| Formula | Space group | System | Method | Remark | Result |
|---|---|---|---|---|---|
| Ge2SiAs3 | C2/m | - | r2SCAN and r2SCAN+rVV10 | - | static dielectric constant κ 12 |
| ZrAsSe | P4/nmm, tetragonal | - | r2SCAN meta-GGA | - | imaginary part of the dielectric constant due to interband transitions at 3 eV 16; imaginary part of the dielectric constant due to interband transitions at 5 eV 14 |
| intermetallic La$_3$Pt$_3$Zn | Cmcm, orthorhombic | - | r2SCAN meta-GGA | - | calculated E$_g$ (with SOC) 0.00 eV |
| intermetallic RhAu$_2$Bi$_4$ | C2/m, monoclinic | - | r2SCAN+rVV10 | - | D(E$_F$) with spin-orbit interaction 0.44 per eV per atom |
| ZnCdSSe | R3m, rhombohedral | - | r2SCAN meta-GGA | - | atomic volume 24 Å^3/atom |
| CaPdSi (calcium palladium silicide) | P2$_1$/c, monoclinic | Ga in dilute solid solution | r2SCAN meta-GGA | it replaces Si; with a chemical potential of -0.62 eV for the replaced atom | solution energy E$_{sol}$ (elemental solute reference) -0.56 eV |
| Cr$_3$C$_2$ (chromium carbide) | Pnma, orthorhombic | - | optB88-vdW | - | c$_{33}$ 490 GPa; c$_{44}$ 223 GPa; c$_{66}$ 233 GPa |
| amorphous Sn49In34Mg17 oxide | - | - | r2SCAN+rVV10 | a learned potential made the glass | ρ 6.21 g/cm³ |
| Lu$_2$Sc$_3$S$_6$ (lutetium scandium sulfide) | C2/m, monoclinic | - | r2SCAN meta-GGA | - | partial DOS of Lu 5d states at E$_F$ per eV and Lu atom 0.50; partial DOS of Lu 4f states at E$_F$ per eV and Lu atom 0.003; partial DOS of Sc 3d states at E$_F$ per eV and Sc atom 0.97; partial DOS of S 3p states at E$_F$ per eV and S atom 0.067 |
| intermetallic In$_3$Au$_4$Zn | P4/mmm, tetragonal | - | DFT-LDA | - | electronic density of states near the Fermi level (within about 0.2 eV) 0.406 states/eV per atom |
| Sr$_3$Sc$_4$O$_9$ (strontium scandium oxide) | R3, rhombohedral | - | r2SCAN meta-GGA | - | ΔE$_{hull}$ 39 meV per atom; E$_{coh}$ 6.47 eV atom⁻¹; mass density 4.45 g/cm³ |
| Pt impurity at the Ti site of the TiGe$_2$(010)/Ge(001) heterointerface | - | 1.24×10¹⁴ per cm² | r2SCAN meta-GGA | another sort of site lies lower; the contact is strongly strained; an idealized interface; this method failed its lab check | ΔE$_{seg}$ (TiGe$_2$ bulk → interface) -1.81 eV |
| thulium nickel germanide TmNi2Ge2 | No. 139 | - | r2SCAN meta-GGA | - | elongation of the equilibrium morphology 1; equilibrium crystal shape (ECS) flatness 1.46; average surface energy γ$_{avg}$ of the Wulff particle 1.32 J/m^2; formation energy E$_f$ of 5 nm NPs -0.528 eV atom⁻¹; sphericity Ψ of the equilibrium particle shape 0.90 |
| intermetallic Mg$_4$Rh$_2$In$_5$ | P2/m, monoclinic | - | r2SCAN meta-GGA | - | second-order elastic constant C$_{11}$ 94.9 GPa; second-order elastic constant C$_{12}$ 39.7 GPa; second-order elastic constant C$_{13}$ 45.9 GPa; second-order elastic constant C$_{22}$ 92.9 GPa; second-order elastic constant C$_{23}$ 35.5 GPa; second-order elastic constant C$_{33}$ 91.6 GPa |
| PbGeTe$_2$ | R$\bar{3}$m, rhombohedral | - | r2SCAN+rVV10 | - | ΔE$_{hull}$ 50 meV per atom; E$_{coh}$ 3.27 eV atom⁻¹; mass density 7.38 g/cm³; ΔE$_f$ with SOC -0.184 eV atom⁻¹ |
| Al$_8$As$_5$Sb$_3$ | R3m, rhombohedral | - | r2SCAN meta-GGA | without LO-TO splitting | ω$_{max}$(Γ) 380 cm⁻¹ |